Computed values

[PBEsol+DMFT] cubic In2NNi6 (111) surface in Fm-3m, slab thickness = 4.3 Å: electronic heat capacity coefficient = 79.983 mJ/(mol K²)
[DFT-r2SCAN] tetragonal Ga2NbNi3 in P4/mmm: energy above the convex hull = 80 meV atom⁻¹, atomisation energy per atom = 4.67 eV atom⁻¹, density of states at the Fermi level = 0.68 per eV per atom, bare electronic specific heat coefficient γ = 9.60 mJ/(mol K²), D_calc = 8.96 g/cm³